{"compound": "Ti2AlN", "space_group": "P63/mmc", "system": "+1.5% biaxial strain in the (11-20) plane, other dimensions held", "method": "DFT-PBEsol", "computed band gap [eV]": 0.00, "experiment": "unstrained Ti2AlN (MAX phase, P63/mmc): band gap 0 eV (a metal, no gap)"}
{"compound": "La3N2Se", "space_group": "P-3m1", "method": "DFT (r2SCAN)", "computed band gap [eV]": 0.00}
{"compound": "SnMgSe2", "space_group": "Pmc21", "method": "hybrid DFT (HSE06)", "computed band gap [eV]": 2.46}
{"compound": "BaCaWF7", "space_group": "P21/c", "method": "r2SCAN+U", "computed band gap [eV]": 4.07}
{"compound": "Lu4N2S3", "space_group": "C2/m", "method": "hybrid DFT (HSE06)", "computed band gap [eV]": 2.39}
{"compound": "Ca2LaMn4AmO12", "space_group": "Pm", "method": "hybrid DFT (HSE06)", "computed band gap [eV]": 0.00}
{"compound": "LaCoP", "space_group": "I41md", "system": "+0.8% biaxial strain in the (001) plane", "method": "PBEsol+DMFT", "computed band gap [eV]": 0.00}
{"compound": "Li6OTe2", "space_group": "Fm-3m", "method": "hybrid DFT (HSE06)", "computed band gap [eV]": 1.86}